{"compound": "Sr2OI2", "space_group": "Ibam", "method": "r²SCAN+rVV10", "proportion of oxygen p states at the valence band edge [%]": 49}
{"compound": "Ba3RuON4", "space_group": "I4/mcm", "method": "DFT-r2SCAN", "proportion of oxygen p states at the valence band edge [%]": 63}